DFT results

Ni6GeSe2 [I4mm] | HSE | calculated band gap 0.00 eV
KBa4F10 [I4/m] | HSE | calculated band gap 0.00 eV
TlPbO(AsO$_4$) [#15] | r²SCAN | calculated band gap 2.78 eV
LaIr$_2$Ga$_2$ [#129] | r²SCAN+rVV10 | calculated band gap 0.00 eV